Computed values

PET-OMat-S (machine-learned potential) gives hexagonal TaIr₃ in P6₃/mmc a volume of the conventional unit cell of 120.8 Å³, a number of formula units Z of 2 and a volume per atom of 15.10 Å³. PET-OMAD-S (machine-learned potential) predicts that trigonal NaGaW₂O₈ in P3̄m1 has a cell volume of 176.5 Å³ and a number of formula units Z of 1. r2SCAN meta-GGA gives tetragonal Sr₂CrPt₄Ga₃ in P4̄m2 a cell volume V (10 atoms) of 195.7 Å³. r2SCAN meta-GGA predicts that monoclinic IrAsP in P2₁/c has a cell volume of 197.5 Å³, a number of formula units Z of 4 and a volume per atom of 16.46 Å³. SevenNet-l3i5 (machine-learned potential) predicts that TiWGe2Si2 in C2 has a cell volume of 179.9 Å³, a number of formula units Z of 2 and a volume per atom of 14.99 Å³. r2SCAN meta-GGA predicts that cubic PuIn₃ in Pm3̄m has a cell volume V of 100.5 Å³, a number of atoms in the cell of 4 and a volume per atom of 25.13 Å³. r2SCAN+rVV10 gives tetragonal Mg₂SiSe₄ in I4̄ a volume of the unit cell (Z = 2) of 352.4 Å³. DFT (PBEsol) gives Eu2Cu2SiGe in P-6m2 a unit cell volume (6 atoms) of 120.8 Å³ and a volume per atom of 20.14 Å³. PET-OMAD-S (machine-learned potential) predicts that alpha-SnTe has a unit cell volume (hexagonal axes, Z = 3) of 185.8 Å³ and a volume per atom of 30.97 Å³. HSE06+D3 gives trigonal CsMg₂SbTe in P3̄m1 a unit cell volume of 340.0 Å³ and a number of formula units Z of 2. DFT (PBEsol) gives cubic CaTl₃ in Pm3̄m a conventional cell volume (Z = 1) of 107.3 Å³. r2SCAN meta-GGA predicts that monoclinic Y₂CoZn₃ in Cm has a volume of the unit cell (Z = 2) of 229.4 Å³.